Calculated properties

Q: What does r²SCAN give for Ca3MnN3 [P63/m]?
A: The B/G ratio is 1.76, the longitudinal acoustic velocity is 6.89 km/s, the v_t is 3.92 km/s, the mean sound velocity v_m is 4.36 km/s, the Debye temperature T_D is 516 K and the κ_L,min is 1.3 W/m·K.

Q: What does r²SCAN+rVV10 give for ordered Mg0.8Cd0.2Te [P3m1, No. 156]?
A: The B/G ratio is 3.07, the longitudinal acoustic velocity is 3.67 km/s, the v_t is 1.75 km/s, the mean sound velocity v_m is 1.97 km/s, the Debye temperature T_D is 181 K and the κ_L,min is 0.38 W/m·K.